Calculated properties

Crystal; Symmetry; Functional; DOS near EF (about ±0.2 eV) [states/eV per atom]; Spin polarisation near the Fermi level [%]; Largest atomic spin magnetic moment [Bohr magnetons]
VPtSSe3; P3m1; DFT (LDA); 0.466; 71.05; 1.215